Simulation summary

- C₁₂H₁₆Br₂N₂Na₂O₇S₂ (C2), mobile electrons: HSE06+SOC (remark: The electrons are so heavy that they may hop rather than move in bands, which the calculation assumes) largest ratio of power factor to scattering time at 300 K 8.3 ×10¹⁰ W/(m K² s)
- monoclinic HfO2 (P21/c), Mg on Hf's site next to Ti on Hf's site: hybrid DFT (HSE06) (remark: Mg_Hf–Ti_Hf(-4) may not be converged) transition level (-4/-3) above E_v 5.64 eV, transition level (-4/-3) below E_c 0.04 eV